Q: What does r²SCAN+rVV10 give for CsZn2(BO3)F2 (P321)?
A: The volume is 17.1 Å³ per atom.

Q: What does PET-OMat-S (machine-learned potential) give for WSiC2 (P6_3mc)?
A: The volume is 11.7 Å³ per atom.

Task: estimate the DFT-r2SCAN result for Mn4Co3GaC (I4mm).
Answer: volume 11.8 Å³ per atom

Task: estimate the DFT-HSE06 result for AlLuBa2O5 (P6_3/mmc).
Answer: volume 16.9 Å³ per atom